[HSE06] Sn2(SO4)3 (P-1), O vacancy, site 2i at 0.32 0.39 0.86 (remark: From another starting structure this defect rearranged the whole cell, so a lower form exists, its energies are upper limits, and its levels may be wrong): (2+/0) charge transition level above the VBM = 0.78 eV, (2+/0) charge transition level below the CBM = 3.84 eV
[HSE06] tetragonal CaZnF4 (I41/amd): computed bandgap energy = 7.3 eV